Calculated properties

Cr2PtN [Pmmn, orthorhombic] by DFT (r2SCAN) => net moment 0.00 μB/atom